Calculated properties

YRuCu (Imma) by DFT-r2SCAN => average QTAIM charge of Y 1.54 e, average QTAIM charge of Ru -1.04 e, average QTAIM charge of Cu -0.51 e
RbCuAu2S2 (C2/m) by r2SCAN+rVV10 => average QTAIM charge of Rb 0.84 e, average QTAIM charge of Cu 0.42 e, average QTAIM charge of Au -0.03 e, average QTAIM charge of S -0.60 e
Fr3RbTe2O8 (P-3m1) by DFT-r2SCAN => average QTAIM charge of Fr 0.90 e, average QTAIM charge of Rb 0.90 e, average QTAIM charge of Te 3.10 e, average QTAIM charge of O -1.23 e
B1 cesium bromide by r2SCAN+rVV10 => average QTAIM charge of Cs 0.83 e, average QTAIM charge of Br -0.83 e
CaNiGe (C2/m) by DFT-r2SCAN => average QTAIM charge of Ca 1.39 e, average QTAIM charge of Ni -0.61 e, average QTAIM charge of Ge -0.78 e
Cs3Ba2PuO6 (C2/m) by r2SCAN+U => average QTAIM charge of Cs 0.80 e, average QTAIM charge of Ba 1.52 e, average QTAIM charge of Pu 2.52 e, average QTAIM charge of O -1.33 e
ScNb2B4 (Immm) by DFT-r2SCAN => average QTAIM charge of Sc 1.57 e, average QTAIM charge of Nb 1.10 e, average QTAIM charge of B -0.94 e
SrScPt2In (I-4m2) by DFT-r2SCAN => average QTAIM charge of Sr 1.41 e, average QTAIM charge of Sc 1.58 e, average QTAIM charge of Pt -1.59 e, average QTAIM charge of In 0.20 e
ScPd3Ge2 (C2/m) by DFT-r2SCAN => average QTAIM charge of Sc 1.66 e, average QTAIM charge of Pd -0.56 e, average QTAIM charge of Ge 0.01 e
Sr2CoPdAs4 (Amm2) by DFT-r2SCAN => average QTAIM charge of Sr 1.43 e, average QTAIM charge of Co 0.12 e, average QTAIM charge of Pd -0.41 e, average QTAIM charge of As -0.64 e
Mg2Co3Ni (R-3m) by DFT-r2SCAN => average QTAIM charge of Mg 1.58 e, average QTAIM charge of Co -0.73 e, average QTAIM charge of Ni -0.98 e
BaHf4Se8 (R-3m) by r2SCAN+rVV10 => average QTAIM charge of Ba 1.50 e, average QTAIM charge of Hf 1.98 e, average QTAIM charge of Se -1.18 e